Calculated properties

At the LDA+U level, LuI3O9 [P21/c] (on the lattice of EuI3O9) shows a theoretical minimum direct energy gap of 3.101 eV.
According to r²SCAN, Sr2PdAu3 [No. 25] has an electronic density of states at the Fermi level N(EF) of 0.35 per eV per atom.
At the r²SCAN level, BaZn2GaSi [I4mm] shows a real part of the dielectric function at 633 nm of 6.4 and an ε2 at 633 nm of 17.
At the r2SCAN+rVV10 level, the (221) surface plane of YIn2Sn [No. 123] shows a WF of 3.95 eV.